DFT results

Calculations on AgNi [P-6m2] with DFT-LDA yield a unit cell volume (Z = 1) of 26.21 Å³.
Calculations on LiGeSbTe [Pmn21] with hybrid DFT (HSE06) yield a conventional cell volume (Z = 2) of 235.2 Å³.
Calculations on fcc iridium [Fm-3m] with BEEF-vdW yield a unit cell volume of 58.56 Å³ and a number of atoms in the cell of 4.
Calculations on LaNa2CsI6 [R3] with DFT (r2SCAN) yield a cell volume (hexagonal axes, 30 atoms) of 1372 Å³.
With DFT (PBEsol), we obtain for MgZrRuIn [P4mm] a unit-cell volume of 75.00 Å³ and a number of atoms in the cell of 4.
Calculations on AlCuNi [Imma] with DFT (r2SCAN) yield a cell volume V (12 atoms) of 148.7 Å³.
Calculations on Cs2KTaPo4 [I-42m] with r²SCAN+rVV10 yield a unit cell volume of 733.1 Å³ and a number of formula units Z of 2.
Calculations on ScNaH4 [P4/mmm] with r²SCAN+rVV10 yield a unit cell volume (Z = 1) of 62.28 Å³.
With hybrid DFT (HSE06), we obtain for Na2Zn3Cd5P2As4 [Fmm2] a conventional cell volume of 1502 Å³, a number of formula units Z of 4 and a volume per atom of 23.47 Å³.
Calculations on Pd2Ni2GeSi [P-6m2] with MACE-MPA-0 (machine-learned potential) yield a conventional cell volume of 78.62 Å³ and a number of formula units Z of 1.
Calculations on ordered Mg0.5Cd0.5Se [I-42d] with PBEsol+D3 yield a unit cell volume of 419.3 Å³ and a number of atoms in the cell of 16.
Calculations on Bi2Se2Te [Cm] with MACE-MPA-0+D3(BJ) (machine-learned potential) yield a volume of the conventional unit cell of 303.5 Å³ and a number of atoms in the cell of 10.
Calculations on La6Sn6V5S22 [P-1] with r²SCAN+D4 yield a volume of the conventional unit cell (39 atoms) of 858.4 Å³.
Calculations on Ti2Ba5N6 [P-1] with DFT (r2SCAN) yield a volume of the conventional unit cell of 522.6 Å³ and a number of formula units Z of 2.
With DFT (PBEsol), we obtain for VTaO5 [P21/m] a unit cell volume (14 atoms) of 180.4 Å³.
With DFT (PBEsol), we obtain for CuLiAuPSe4 [I-4] a unit cell volume (16 atoms) of 348.4 Å³ and a volume per atom of 21.78 Å³.
With PET-MAD-S 1.6 (machine-learned potential), we obtain for gallium sesquisulfide [Cm] a volume of the conventional unit cell (20 atoms) of 481.8 Å³.
Calculations on Al3BSb2As2 [Pmm2] with PBE+D3 yield a cell volume of 189.7 Å³, a number of atoms in the cell of 8 and a volume per atom of 23.71 Å³.
Calculations on AuY4Te3 [Cmmm] with r²SCAN+rVV10 yield a volume of the unit cell of 455.4 Å³ and a number of formula units Z of 2.
With DFT (PBEsol), we obtain for Ge3Hf3N8 [P-6] a cell volume (Z = 1) of 203.0 Å³ and a volume per atom of 14.50 Å³.
With DFT (r2SCAN), we obtain for MoZnPb2O6 [I4/m] a volume of the conventional unit cell (Z = 2) of 254.0 Å³.
Calculations on VCo3 [P63/mmc] with DFT (r2SCAN) yield a unit cell volume of 260.4 Å³ and a number of atoms in the cell of 24.
Calculations on LiFePO4 [Pnma] with r²SCAN+rVV10 yield a unit cell volume of 284.2 Å³, a number of formula units Z of 4 and a volume per atom of 10.15 Å³.
Calculations on In2AlN3 [Immm] with DFT (PBEsol) yield a conventional cell volume (12 atoms) of 134.8 Å³.
With DFT (r2SCAN), we obtain for Cs2K2PuO6 [C2/m] a cell volume V of 481.8 Å³, a number of formula units Z of 2 and a volume per atom of 21.90 Å³.
With PET-MAD-S 1.6 (machine-learned potential), we obtain for SnCu2BeS4 [C2] a unit cell volume (16 atoms) of 294.1 Å³.
Calculations on CaCoIn4 [Pmma] with DFT (r2SCAN) yield a volume of the conventional unit cell of 266.9 Å³, a number of formula units Z of 2 and a volume per atom of 22.24 Å³.
Calculations on Co3Lu [R-3m] with PET-OMat (a learned potential that was trained on PBE), at its own relaxed structure and not DFT's yield a unit cell volume (hexagonal axes) of 499.3 Å³ and a number of atoms in the cell of 36.
Calculations on HfTiAg10 [I4/mmm] with r²SCAN+SOC yield a volume of the conventional unit cell of 420.4 Å³ and a number of formula units Z of 2.
With DFT (r2SCAN), we obtain for titanium orthosilicate [P63mc] a volume of the conventional unit cell of 246.2 Å³ and a number of formula units Z of 2.
Calculations on rock-salt indium monoselenide with r²SCAN+D4 yield a cell volume V (8 atoms) of 199.0 Å³.
With DFT (r2SCAN), we obtain for Mn4ZrP2 [P42/mnm] a conventional cell volume of 184.7 Å³ and a number of atoms in the cell of 14.